{"formula": "Ba2Au4Ga3Si", "sg": "P-4m2, no. 115", "xc": "r2SCAN", "ε″ (interband, 3 eV)": 6.7, "ε″ (interband, 5 eV)": 6.4}
{"formula": "CdInPuCl6", "sg": "P-31c, no. 163", "xc": "r²SCAN+rVV10 shifted to the HSE06 gap", "direct absorption onset at α = 1 μm⁻¹ [eV]": 3.28, "calculated E_onset − Eg [eV]": 0.20, "direct absorption onset at α = 10 μm⁻¹ [eV]": 5.48, "direct absorption coefficient at 589 nm [per μm]": 0.00, "ideal solar cell efficiency for a 0.5 μm thick absorber with direct absorption only [%]": 1.2}